| Compound | Symmetry | Case | Theory | Result |
|---|---|---|---|---|
| Mo2Ga | I4/mmm, #139 | - | DFT-r2SCAN | ρλ perpendicular to the c-axis 9.736 10⁻¹⁶ Ω m²; bulk resistivity × MFP, c direction 8.475 10⁻¹⁶ Ω m² |
| hcp Al | - | - | rSCAN | ρλ perpendicular to the c-axis 5.104 10⁻¹⁶ Ω m²; bulk resistivity × MFP, c direction 4.543 10⁻¹⁶ Ω m²; E − E_fcc 45.51 meV atom⁻¹ |
| TiVNi | I4mm, #107 | in the TiNbNi lattice | DFT-PBEsol | ρλ perpendicular to the c-axis 11.51 10⁻¹⁶ Ω m²; bulk resistivity × MFP, c direction 13.24 10⁻¹⁶ Ω m² |
| MoAuAl | I4mm, #107 | in the NbAuAl lattice | DFT-r2SCAN | ρλ perpendicular to the c-axis 10.81 10⁻¹⁶ Ω m²; bulk resistivity × MFP, c direction 24.14 10⁻¹⁶ Ω m² |